First-principles data

compound  space group  system  method  remark  result
Au4Ca3Ge2  C2/m, no. 12  -  DFT-r2SCAN  metallic, and in good metals electrons carry most of the heat  bulk over shear modulus 2.42; longitudinal sound speed 3.47 km/s; transverse sound speed 1.79 km/s; mean sound speed 2.01 km/s; Debye temperature 214 K; minimum lattice thermal conductivity 0.50 W/(m K)
Ni2In3  P-3m1  -  DFT-r2SCAN  -  plasma energy 5.2 eV; root mean square Fermi speed 0.76 ×10⁶ m/s; states of both spins at Fermi level 0.31 per eV per atom; electron phonon coupling lambda 0.16; transport electron phonon coupling 0.17; phonon energy below which half of the transport coupling lies 16 meV
Ag2GeS3  Cm, no. 8  point defect Ru_Ag, 1 in 12  DFT-r2SCAN  -  lattice constant a 7.115 Å; lattice constant b 11.54 Å; lattice constant c 6.390 Å; mean distance from the doped site to its 4 nearest neighbours 2.310 Å; change in volume per atom -2.341 %
SnGa4Zn2  C2/m, no. 12  -  DFT-r2SCAN  -  reflectance (450 nm) 88 %; reflectance (550 nm) 88 %; reflectance (633 nm) 86 %; reflectance (650 nm) 86 %
Pt2MgCa8  C2/m, no. 12  -  DFT-r2SCAN  -  electrons per atom (filled shells, Pt 5d) 9.5; band centre from the Fermi level (filled shells, Pt 5d) -3.13 eV
CrMg7S8  I4/mmm, no. 139  -  DFT-r2SCAN  -  theoretical band gap 0.20 eV
Sr2Ca2Bi2S  I4/mmm  -  r2SCAN+rVV10  -  bulk over shear modulus 1.45; longitudinal sound speed 3.88 km/s; transverse sound speed 2.33 km/s; mean sound speed 2.57 km/s; Debye temperature 238 K; minimum lattice thermal conductivity 0.46 W/(m K)
Zr2Hf2CN3(01-18) surface  R-3m, no. 166  -  DFT-r2SCAN  -  surface energy 1.69 J/m2
Sb3GaPAs3  R3m  -  PET-OMAD-S (machine-learned potential)  without LO-TO splitting  top optical phonon 380 cm-1
HgAg2SiSe3S  Cm, no. 8  -  r2SCAN with spin–orbit coupling  The undoped crystal's own electrons and holes change the coefficient by 10 μV/K or more up to 10¹⁸ per cm³ at 600 K and up to 10¹⁹ at 900 K, and the second set's often at heavier doping and lower temperature too. Those values, of which some even have their sign reversed, hang on the gap, and on giving electrons and holes the same relaxation time. r2SCAN usually makes a gap too narrow. HSE06 gives these bands a gap of 1.21 eV  undoped Seebeck coefficient (best conducting, 600 K) -347 μV/K; undoped Seebeck coefficient (best conducting, 900 K) -258 μV/K; undoped Seebeck coefficient (second, 600 K) -326 μV/K; undoped Seebeck coefficient (second, 900 K) -246 μV/K; undoped Seebeck coefficient (third, 600 K) -429 μV/K; undoped Seebeck coefficient (third, 900 K) -284 μV/K
Ti5In2N3  R-3m, no. 166  -  DFT-r2SCAN  -  resistivity at 300 K (a) 54 μΩ cm; resistivity at 300 K (c) 73 μΩ cm
IrMgLaSi2  I-4m2, no. 119  -  DFT-r2SCAN  -  mean Bader basin volume (La) 21.0 Å³; mean Bader basin volume (Mg) 5.4 Å³; mean Bader basin volume (Ir) 26.3 Å³; mean Bader basin volume (Si) 20.3 Å³
Al2GaPd8  C2/m, no. 12  -  DFT-r2SCAN  -  mean Bader charge (Pd) -0.57 e; mean Bader charge (Ga) 0.64 e; mean Bader charge (Al) 1.95 e
AgBr3  R-3m, no. 166  -  DFT-r2SCAN  -  lattice constant a 4.233 Å; lattice constant c 24.24 Å; density 4.604 g/cm³; mean distance to the nearest neighbour 2.641 Å
TiSb  P213, no. 198  -  DFT-r2SCAN  -  nearest neighbours (Ti–Sb) 2.79 Å
KIrS2  R-3m  wavelength: 850, thickness: 1000, diameter: 20, bias: 1, gap: G0W0, bands: hse06  AMSET (on HSE06's bands)  -  mobility of electrons in the photodiode 106.9 cm²/(V s); mobility of holes in the photodiode 22.9 cm²/(V s)
AuK2  I4/mcm, no. 140  -  DFT-r2SCAN  -  interband ε2 (0.5 eV) 7.9; interband ε2 (0.75 eV) 9.0; interband ε2 (1 eV) 12; interband ε2 (1.25 eV) 8.2; interband ε2 (1.5 eV) 3.8; interband ε2 (2 eV) 2.1
Tb4N2Se3  C2/m  (001) surface, ending in half a plane of Se over Tb  DFT-r2SCAN  -  surface energy 0.81 J/m2
RhLaF6  R-3, no. 148  on the lattice of YRhF6  DFT-r2SCAN  -  static permittivity 7.8
Co2USi2  I4/mmm, no. 139  -  DFT-r2SCAN  -  resistivity times mean free path along worst axis 16.1 ×10⁻¹⁶ Ω m²; spin polarisation of current -71 %
AlCoMnTa  F-43m, no. 216  -  DFT-r2SCAN  -  mean phonon frequency (Ta) 154 cm-1; mean phonon frequency (Mn) 270 cm-1; mean phonon frequency (Co) 235 cm-1; mean phonon frequency (Al) 329 cm-1
RbSmSe2  R-3m  holes  r2SCAN with spin–orbit coupling  -  Seebeck coefficient at 900 K (doping 1e+18 per cm³) 641 μV/K; Seebeck coefficient at 900 K (doping 1e+19 per cm³) 444 μV/K; Seebeck coefficient at 900 K (doping 1e+20 per cm³) 256 μV/K; Seebeck coefficient at 900 K (doping 1e+21 per cm³) 118 μV/K
V2O11Se2  C2/c, no. 15  point defect Li_i  r2SCAN with HSE06 band edges  -  zero phonon line (hole capture at charge 0) 2.90 eV; relaxation energy (hole capture at charge 0) 0.53 eV; mean phonon energy (hole capture at charge 0) 97 meV; lower bound on the Huang Rhys factor (hole capture at charge 0) 5.5; classical barrier to nonradiative capture (hole capture at charge 0) 2.65 eV; emission peak if radiative (hole capture at charge 0) 2.37 eV
CoFeMnSi  F-43m, no. 216  -  DFT-PBEsol  -  Poisson's ratio (Hill average) 0.299; longitudinal speed of sound in a polycrystal 7.319 km/s; transverse speed of sound in a polycrystal 3.918 km/s; elastic Debye temperature 593.2 K